Simulation summary

Au<sub>2</sub>BaGeSe<sub>3</sub>S [P1, No. 1] was studied in r2SCAN and r2SCAN+rVV10 (remark: signs depend on the cell's orientation), where its electro-optic coefficient r<sub>21</sub> equals 7.84 pm/V, its electro-optic coefficient r<sub>31</sub> equals -6.52 pm/V, its electro-optic coefficient r<sub>62</sub> equals 3.24 pm/V, its electro-optic coefficient r<sub>53</sub> equals -2.26 pm/V, its electro-optic coefficient r<sub>12</sub> equals 1.41 pm/V and its electro-optic coefficient r<sub>61</sub> equals 1.16 pm/V.
Within r²SCAN, ε-tantalum nitride [P-62m, No. 189] is found to have a root-mean-square displacement of Ta along one axis at 298 K of 0.042 Å and a root-mean-square displacement of N along one axis at 298 K of 0.054 Å.
Within r²SCAN, ZnCu<sub>2</sub>Sr<sub>2</sub>O<sub>2</sub>S<sub>2</sub> [I4/mmm, No. 139] is found to have an rms displacement of O along c at 298 K of 0.112 Å, a root mean square atomic displacement (O, ⊥ c, 298 K) of 0.079 Å, an rms displacement of S along c at 298 K of 0.102 Å and a root mean square atomic displacement (S, ⊥ c, 298 K) of 0.092 Å.
Interstitial C in Lu2Hf2O7 [C2/m] was studied in r2SCAN, against HSE06's band edges, where its defect donor level below the conduction band edge equals 2.61 eV, its acceptor level above the VBM equals 3.91 eV and its ionisation energy of the defect's deepest level with respect to the closer band edge equals 2.61 eV.
Within LDA, the point defect V<sub>Cu</sub> (q = 0) in LaCu<sub>4</sub>In intermetallic [F-43m, No. 216] (simulation box of 24 atoms) is found to have a computed occupied-unoccupied gap of 0.000 eV.
Mg3Zr2TiN6 [C2/m] was studied in HSE06 with spin–orbit coupling, where its intrinsic Seebeck coefficient at 900 K equals -364 μV K⁻¹.
Within r²SCAN, gadolinium cobalt ruthenium germanide (GdCoRuGe<sub>2</sub>) [I-4m2, No. 119] is found to have a ρ of 9.12 g/cc, a ΔE vs. competing phases of 17 meV atom⁻¹, an atomisation energy per atom of 5.15 eV atom⁻¹ and a density of states at the Fermi energy of 0.39 per eV per atom.
Within r2SCAN with spin–orbit coupling, valence-band holes in ScNbNi<sub>2</sub>Sn<sub>2</sub> intermetallic [R3m, No. 160] (remark: The undoped crystal's own electrons and holes change the coefficient by 10 μV/K or more up to 10¹⁹ per cm³ at 600 K and up to 10²⁰ at 900 K, and the second set's often at heavier doping and lower temperature too. Those values, of which some even have their sign reversed, hang on the gap, and on giving electrons and holes the same relaxation time. HSE06 gives these bands a gap of 0.60 eV) is found to have a 900 K Seebeck coefficient when doped to 1e+18 carriers per cubic centimeter of -132 μV K⁻¹, a 900 K Seebeck coefficient when doped to 1e+19 carriers per cubic centimeter of -56 μV K⁻¹, a 900 K Seebeck coefficient when doped to 1e+20 carriers per cubic centimeter of 287 μV K⁻¹ and a 900 K Seebeck coefficient when doped to 1e+21 carriers per cubic centimeter of 178 μV K⁻¹.
Within r²SCAN, Sc<sub>2</sub>PdAg intermetallic [P4/mmm, No. 123] is found to have a surface energy of the most stable facet and termination of 1.30 J m⁻² and an electron work function for the energetically most favorable surface orientation and termination of 4.06 eV.
Ti5Fe4Ni [P4/mmm] was studied in r²SCAN, where its atomic volume equals 12.8 Å³/atom.
Within r²SCAN, Pt<sub>6</sub>Cu<sub>5</sub>Al intermetallic [Cmmm, No. 65] is found to have a principal component of the electric field gradient at the aluminum site of -1.01 ×10²¹ V/m², an asymmetry parameter of the electric field gradient at Al of 0.74, an Al quadrupolar coupling constant C<sub>Q</sub> (absolute value) of 3.57 MHz and a highest nuclear quadrupole resonance frequency of aluminum of 0.987 MHz.
Within r2SCAN+U+rVV10, indium chromium fluoride (InCrF<sub>3</sub>) [P-1, No. 2] is found to have a mean In Bader volume of 25.3 Å³, a mean Cr Bader volume of 11.2 Å³ and a mean F Bader volume of 13.6 Å³.